DFT (r2SCAN) predicts that rhombohedral Ag5H4F (space group R-3m) has a unit cell volume (hexagonal axes) of 334.8 Å³ and a number of atoms in the cell of 30.
DFT (r2SCAN) predicts that CaY3Ir8 (space group R3m) has a cell volume V (hexagonal axes) of 642.2 Å³ and a number of formula units Z of 3.
DFT (r2SCAN) gives orthorhombic K2O (space group Pnma) a cell volume V (12 atoms) of 237.2 Å³ and a volume per atom of 19.76 Å³.
r2SCAN+D3(BJ) predicts that cubic Kr (space group Fm-3m) has a unit cell volume of 185.3 Å³ and a number of atoms in the cell of 4.
DFT (r2SCAN) gives NiAs-type TiAs (space group P63/mmc) a conventional cell volume (Z = 2) of 70.52 Å³.
hybrid DFT (HSE06) gives tetragonal Ba7SrTi8O24 (space group I4mm) a unit cell volume of 1022 Å³, a number of atoms in the cell of 80 and a volume per atom of 12.77 Å³.
DFT (r2SCAN) gives cubic Zn16SbS15 (space group I-43m) a cell volume of 1284 Å³ and a number of atoms in the cell of 64.
r2SCAN+D3(BJ)-ATM gives In6PAs5 (space group P-4m2) a cell volume V (12 atoms) of 332.3 Å³ and a volume per atom of 27.69 Å³.
PET-OMat-S (machine-learned potential) gives cubic Mn4Ru4Rh4SiGe3 (space group P-43m) a conventional cell volume of 218.1 Å³, a number of formula units Z of 1 and a volume per atom of 13.63 Å³.
DFT (r2SCAN) predicts that triclinic SrLaZnTl (space group P-1) has a cell volume (Z = 4) of 508.3 Å³.
DFT (r2SCAN) predicts that monoclinic Th8HfS17 (space group C2/m) has a unit cell volume of 1263 Å³, a number of formula units Z of 2 and a volume per atom of 24.28 Å³.
DFT (r2SCAN) gives tetragonal Mg2Y3Lu (space group P4/mmm) a cell volume V (6 atoms) of 174.3 Å³.
r2SCAN+U predicts that monoclinic Ac3CoO6 (space group P21/c) has a cell volume of 318.8 Å³, a number of formula units Z of 2 and a volume per atom of 15.94 Å³.
r2SCAN+rVV10 gives monoclinic NbBr4 (space group C2/m) a unit cell volume (Z = 4) of 574.0 Å³.
PBE+D3(BJ) predicts that monoclinic CaCdBr4 (space group P2/m) has a cell volume V (6 atoms) of 182.6 Å³ and a volume per atom of 30.43 Å³.
DFT (r2SCAN) predicts that trigonal SnGe (space group P-3m1) has a cell volume of 230.0 Å³, a number of formula units Z of 4 and a volume per atom of 28.75 Å³.
r2SCAN+rVV10 predicts that orthorhombic Fr2CaTe2 (space group Ibam) has a unit cell volume (20 atoms) of 1013 Å³.
r2SCAN+rVV10 predicts that orthorhombic Yb(OH)2Cl (space group Pnma) has a cell volume V of 271.0 Å³, a number of atoms in the cell of 24 and a volume per atom of 11.29 Å³.
DFT (PBEsol) gives monoclinic Ti3Fe (space group C2/m) a cell volume (8 atoms) of 114.5 Å³.
DFT (r2SCAN) gives orthorhombic LuNiGa2 (space group Cmcm) a volume of the conventional unit cell of 260.4 Å³ and a number of atoms in the cell of 16.
r2SCAN+rVV10 gives orthorhombic Ag2ZnI4 (space group Pmn21) a cell volume of 486.5 Å³, a number of formula units Z of 2 and a volume per atom of 34.75 Å³.
DFT (r2SCAN) predicts that RuIrSb2 (space group P21/m) has a unit cell volume (8 atoms) of 149.7 Å³.
DFT (r2SCAN) predicts that Sc3Ir2Sn (space group P4/mmm) has a unit cell volume of 112.6 Å³ and a number of formula units Z of 1.
r2SCAN+rVV10 gives trigonal RbPSe3 (space group P3121) a unit-cell volume of 892.2 Å³ and a number of formula units Z of 6.
hybrid DFT (HSE06) gives rhombohedral Pt3Pd5 (space group R-3m) a unit cell volume (hexagonal axes, 24 atoms) of 357.6 Å³.
HSE06+D3 predicts that Cs2Ag2ZrTe4 (space group C222) has a unit cell volume (Z = 2) of 616.7 Å³ and a volume per atom of 34.26 Å³.
DFT (LDA) predicts that monoclinic Mg2Sb2S4BrCl (space group Cm) has a volume of the conventional unit cell (20 atoms) of 428.2 Å³.
EAM (force field) gives rhombohedral PtAu3 (space group R-3m) a cell volume V (hexagonal axes, Z = 3) of 198.1 Å³ and a volume per atom of 16.51 Å³.
r2SCAN+rVV10 gives orthorhombic CaNb2O4 (space group Pbcm) a cell volume V (Z = 4) of 348.9 Å³ and a volume per atom of 12.46 Å³.
r2SCAN+rVV10 gives monoclinic Rh2ZrTe4 (space group C2/m) a unit cell volume of 342.7 Å³ and a number of atoms in the cell of 14.
HSE06+D3 predicts that CoGa2VTe6 (space group P3m1) has a unit cell volume (10 atoms) of 270.3 Å³.
r2SCAN+D3(BJ) gives tetragonal AuAg2S2 (space group I4/mmm) a unit cell volume (Z = 2) of 201.1 Å³.